Simulation summary

| Compound | Symmetry | Theory | Calculated VBM–CBM gap [eV] |
|---|---|---|---|
| TcBe16Sn15As32 | P-4 | HSE06 | 1.03 |